{"compound": "Pt2Ge3SeTe4", "space_group": "Imm2, #44", "method": "HSE06", "volume of the conventional unit cell (20 atoms) [Å³]": 458.2, "volume per atom [Å³]": 22.91}
{"compound": "NaLiSnMoO6", "space_group": "R3, #146", "method": "PBEsol", "unit cell volume (hexagonal axes) [Å³]": 334.6, "number of atoms in the cell": 30}
{"compound": "lithium oxide", "space_group": "P63/mmc, #194", "method": "r²SCAN", "volume of the unit cell [Å³]": 45.72, "number of formula units Z": 2, "volume per atom [Å³]": 7.620}
{"compound": "tetragonal BaYFe4O7", "method": "MACE-MPA-0 (machine-learned potential)", "volume of the conventional unit cell [Å³]": 376.0, "number of formula units Z": 2, "volume per atom [Å³]": 14.46}